Calculated properties

With HSE06 with spin–orbit coupling, we obtain for electrons in Cu2ZnGeTe3S (Cm) a 300 K Seebeck coefficient when doped to 1e+18 carriers per cubic centimeter of -309 μV/K, a 300 K Seebeck coefficient when doped to 1e+19 carriers per cubic centimeter of -134 μV/K and a 300 K Seebeck coefficient when doped to 1e+20 carriers per cubic centimeter of -59 μV/K.
Calculations on hole transport in langasite-type Sr₃Al₃NbSi₂O₁₄ with HSE06 with spin–orbit coupling yield a 300 K Seebeck coefficient when doped to 1e+18 carriers per cubic centimeter of 751 μV/K, a 300 K Seebeck coefficient when doped to 1e+19 carriers per cubic centimeter of 552 μV/K, a 300 K Seebeck coefficient when doped to 1e+20 carriers per cubic centimeter of 354 μV/K and a 300 K Seebeck coefficient when doped to 1e+21 carriers per cubic centimeter of 150 μV/K.
Calculations on electrons in ScGaO3 (P63/mmc) with HSE06 with spin–orbit coupling yield a 300 K Seebeck coefficient when doped to 1e+18 carriers per cubic centimeter of -370 μV/K, a 300 K Seebeck coefficient when doped to 1e+19 carriers per cubic centimeter of -182 μV/K and a 300 K Seebeck coefficient when doped to 1e+20 carriers per cubic centimeter of -57 μV/K.
With r²SCAN with spin–orbit coupling, we obtain for hole transport in B4 C1 (Cm, No. 8) a 300 K Seebeck coefficient when doped to 1e+18 carriers per cubic centimeter of 435 μV/K, a 300 K Seebeck coefficient when doped to 1e+19 carriers per cubic centimeter of 242 μV/K, a 300 K Seebeck coefficient when doped to 1e+20 carriers per cubic centimeter of 88 μV/K and a 300 K Seebeck coefficient when doped to 1e+21 carriers per cubic centimeter of 59 μV/K.
With HSE06 with spin–orbit coupling, we obtain for holes in Zn3(AsO4)2 (P21/c) a 300 K Seebeck coefficient when doped to 1e+18 carriers per cubic centimeter of 612 μV/K, a 300 K Seebeck coefficient when doped to 1e+19 carriers per cubic centimeter of 414 μV/K, a 300 K Seebeck coefficient when doped to 1e+20 carriers per cubic centimeter of 223 μV/K and a 300 K Seebeck coefficient when doped to 1e+21 carriers per cubic centimeter of 78 μV/K.
Calculations on electrons in the conduction band of Cd(H₂PO₃)₂·H₂O (P-1, No. 2) with r²SCAN with spin–orbit coupling yield a 300 K Seebeck coefficient when doped to 1e+18 carriers per cubic centimeter of -610 μV/K, a 300 K Seebeck coefficient when doped to 1e+19 carriers per cubic centimeter of -412 μV/K, a 300 K Seebeck coefficient when doped to 1e+20 carriers per cubic centimeter of -218 μV/K and a 300 K Seebeck coefficient when doped to 1e+21 carriers per cubic centimeter of -51 μV/K.
With r²SCAN with spin–orbit coupling, we obtain for electrons in the conduction band of Ba6 O8 Zr1 (Fm-3m, No. 225) a 300 K Seebeck coefficient when doped to 1e+18 carriers per cubic centimeter of -453 μV/K, a 300 K Seebeck coefficient when doped to 1e+19 carriers per cubic centimeter of -260 μV/K, a 300 K Seebeck coefficient when doped to 1e+20 carriers per cubic centimeter of -113 μV/K and a 300 K Seebeck coefficient when doped to 1e+21 carriers per cubic centimeter of -57 μV/K.
Calculations on hole transport in Ba3 O5 S1 Sc2 (P4/mmm, No. 123) with HSE06 with spin–orbit coupling yield a 300 K Seebeck coefficient when doped to 1e+18 carriers per cubic centimeter of 568 μV/K, a 300 K Seebeck coefficient when doped to 1e+19 carriers per cubic centimeter of 371 μV/K, a 300 K Seebeck coefficient when doped to 1e+20 carriers per cubic centimeter of 186 μV/K and a 300 K Seebeck coefficient when doped to 1e+21 carriers per cubic centimeter of 76 μV/K.
With HSE06 with spin–orbit coupling, we obtain for hole transport in Bi1 In1 Se3 (Cmc2₁, No. 36) a 300 K Seebeck coefficient when doped to 1e+18 carriers per cubic centimeter of 469 μV/K, a 300 K Seebeck coefficient when doped to 1e+19 carriers per cubic centimeter of 284 μV/K, a 300 K Seebeck coefficient when doped to 1e+20 carriers per cubic centimeter of 159 μV/K and a 300 K Seebeck coefficient when doped to 1e+21 carriers per cubic centimeter of 54 μV/K.
Calculations on hole transport in hexagonal perovskite Ba₅Nb₄O₁₅ with r²SCAN with spin–orbit coupling (remark: The holes are so heavy that they may hop rather than move in bands, which the calculation assumes) yield a 300 K Seebeck coefficient when doped to 1e+18 carriers per cubic centimeter of 772 μV/K, a 300 K Seebeck coefficient when doped to 1e+19 carriers per cubic centimeter of 574 μV/K, a 300 K Seebeck coefficient when doped to 1e+20 carriers per cubic centimeter of 375 μV/K and a 300 K Seebeck coefficient when doped to 1e+21 carriers per cubic centimeter of 178 μV/K.
Calculations on electrons in the conduction band of Ag2 Ba1 Ge1 Se4 (I222, No. 23) with HSE06 with spin–orbit coupling yield a 300 K Seebeck coefficient when doped to 1e+18 carriers per cubic centimeter of -398 μV/K, a 300 K Seebeck coefficient when doped to 1e+19 carriers per cubic centimeter of -212 μV/K and a 300 K Seebeck coefficient when doped to 1e+20 carriers per cubic centimeter of -76 μV/K.
With r²SCAN with spin–orbit coupling, we obtain for hole transport in F7 Sb2 (P2₁/m, No. 11) a 300 K Seebeck coefficient when doped to 1e+18 carriers per cubic centimeter of 616 μV/K, a 300 K Seebeck coefficient when doped to 1e+19 carriers per cubic centimeter of 419 μV/K, a 300 K Seebeck coefficient when doped to 1e+20 carriers per cubic centimeter of 225 μV/K and a 300 K Seebeck coefficient when doped to 1e+21 carriers per cubic centimeter of 74 μV/K.